Calculated properties

Compound, Space group, Case, Method, Remark, Result
orthorhombic GaAl2B2N5, No. 44, 8 GPa, DFT-r2SCAN, without LO-TO splitting, highest-frequency Γ mode without LO–TO splitting 1027 1/cm
triclinic Al3Sc6InGa2N12, No. 2, -, DFT-r2SCAN, doubtful, effective mass of electrons 0.48 m_e
Ca2Mg2SiGe, P21/m, -, DFT-PBEsol, -, total energy with respect to the Pmc21-ordered phase 0.077 meV per atom
BaCuSb, P63/mmc, -, r2SCAN+rVV10, -, interband contribution to ε2 at 0.5 eV 0.06; interband contribution to ε2 at 0.75 eV 0.04; interband contribution to ε2 at 1 eV 0.28; interband contribution to ε2 at 1.25 eV 2.4; interband contribution to ε2 at 1.5 eV 5.4; interband contribution to ε2 at 2 eV 21
cubic Co3Ge (cobalt germanide), No. 221, -, mBEEF, -, net magnetic moment μ 1.18 μB per atom
MgTaB4, P6/mmm, -, DFT-r2SCAN, -, nearest-neighbour B–B distance 1.75 Å; dNN(Ta–B) 2.45 Å; dNN(Mg–B) 2.52 Å
Ba2Cu2USe5, C2/m, -, r2SCAN+rVV10 shifted to the HSE06 gap, -, refractive index in the long-wavelength limit 2.66; ε∞ 7.09; n at 589 nm 3.06; double refraction at long wavelengths 0.177; birefringence Δn at 589 nm 0.383; direct optical absorption onset E_onset at 1 μm⁻¹ 1.70 eV
monoclinic Ru2Re(NH3)10Cl10, No. 12, -, r2SCAN+rVV10 shifted to the HSE06 gap, -, computed energy difference ΔE (absorption onset minus band gap) 0.06 eV; direct optical absorption onset E_onset at 10 μm⁻¹ 3.82 eV; α at 589 nm (direct transitions only) 0.00 per μm; theoretical maximum power conversion efficiency of a 0.5 μm thick solar cell from direct absorption 5.8 %
angelellite (Fe4O3(AsO4)2), P-1, at 600 K, r2SCAN+U, -, median mean free path of heat-carrying phonons 20 nm; median group velocity vg of the heat carriers 3.5 km s⁻¹; κ-weighted median phonon relaxation time 5.1 ps
cubic Sr-Y-Al compound SrYAl4, No. 216, -, DFT-r2SCAN, -, interband contribution to ε2 at 0.5 eV 85; interband contribution to ε2 at 0.75 eV 52; interband contribution to ε2 at 1 eV 27; interband contribution to ε2 at 1.25 eV 21; interband contribution to ε2 at 1.5 eV 19; interband contribution to ε2 at 2 eV 25
GePbSi2C3Sn, Cm, -, DFT-PBEsol, -, computed E_gap 0.00 eV
triclinic Si2As2O7, No. 2, -, r2SCAN+rVV10, -, hole DOS effective mass 9.1 m_e; valence-band effective DOS at 300 K 6.9e+20 cm⁻³; VB1–VB2 splitting 0.01 eV